compound; symmetry; system; functional; remark; result
monoclinic Ba2Se4Ti; P21/m, #11; electrons in the conduction band; r²SCAN + SOC; -; "Seebeck coefficient at 300 K and a carrier concentration of 1e+18 cm⁻³ -615 uV/K; Seebeck coefficient at 300 K and a carrier concentration of 1e+19 cm⁻³ -417 uV/K; Seebeck coefficient at 300 K and a carrier concentration of 1e+20 cm⁻³ -220 uV/K; Seebeck coefficient at 300 K and a carrier concentration of 1e+21 cm⁻³ -44 uV/K"
rhombohedral GeMoO2; R-3m, #166; -2% uniaxial strain along [11-20]; SevenNet-0 (machine-learned potential); -; softest optical mode frequency at q = 0 (negative if unstable) 67.76 cm⁻¹
orthorhombic CaLa3O4Se3; Amm2, #38; -; DFT-r2SCAN; -; "width of the hyperbolic frequency range 1.01 eV; mean ε2 over 800–2500 nm (interband only, no Drude term) 5.9"
Al-doped SiO2 glass (11 cation % Al); -; -; r²SCAN+rVV10; a learned potential made the glass; "high-frequency relative permittivity (ε∞) 2.18; static permittivity εs 4.01"
hexagonal Ba3PSb2; P-62m, #189; -; r²SCAN+rVV10; -; "E_hull 28 meV atom⁻¹; E_coh per atom 3.85 eV atom⁻¹; mass density 4.84 g/cm3; heat of formation with spin-orbit effects included -1.221 eV atom⁻¹"
orthorhombic Ag2La5Pd; Pbam, #55; -; DFT-r2SCAN; -; "width of the hyperbolic frequency range 0.00 eV; mean ε2 over 800–2500 nm (interband only, no Drude term) 45"
SSb2SeTe; -; neutral Se vacancy defect in a sheet, 20-atom cell; DFT (LDA); -; E_vac − E_CBM 4.55 eV
rhombohedral SeZn; R3m, #160; positive charge carriers (holes); r²SCAN + SOC; -; "maximum S²σ/τ at 300 K 5.5 ×10¹⁰ W/(m K² s); maximum S²σ/τ at 600 K 14 ×10¹⁰ W/(m K² s)"